First-principles data

Task: estimate the EAM (force field) result for Pt2Cu3Ag2 in R3m.
Answer: unit cell volume (hexagonal axes) 294.8 Å³ and number of atoms in the cell 21